formula; space group; method; remark; volume of the conventional unit cell [Å³]; number of formula units Z
tetragonal BaVP₂; P4/nmm; r²SCAN; doubtful; 196.5; 2